| compound | space group | functional | isochoric molar heat capacity at 50 K [J/(mol K)] | isochoric molar heat capacity at 100 K [J/(mol K)] | isochoric molar heat capacity at 200 K [J/(mol K)] | isochoric molar heat capacity at 298 K [J/(mol K)] | isochoric molar heat capacity at 600 K [J/(mol K)] | isochoric molar heat capacity at 1000 K [J/(mol K)] |
|---|---|---|---|---|---|---|---|---|
| thallium dihydrogen phosphite (TlH2PO3) | Pna2_1, #33 | r2SCAN | 43.4 | 63.0 | 83.3 | 99.4 | 133.0 | 152.6 |
| BaAuSn3 | I4mm, #107 | r2SCAN | 73.5 | 106.5 | 119.5 | 122.5 | 124.0 | 124.5 |
| MgGa2I8 | C2/m, #12 | r²SCAN+rVV10 | 158 | 221 | 257 | 266 | 273 | 274 |
| silicon pyrophosphate (SiP2O7) | P2_1/c, #14 | r2SCAN | 7 | 36 | 100 | 143 | 206 | 231 |
| sodalite-type Ca4Al6O12Te | - | r2SCAN | 76 | 177 | 320 | 407 | 515 | 550 |
| Ag6TaF12 | R-3 | r2SCAN | 179 | 296 | 391 | 429 | 460 | 469 |
| Ba4PbCl10 | R-3m, #166 | r²SCAN+rVV10 | 160 | 285 | 348 | 362 | 370 | 374 |
| Zr5Pb3O | P6_3/mcm, #193 | r2SCAN | 79.2 | 155.7 | 202.5 | 214.2 | 221.4 | 223.2 |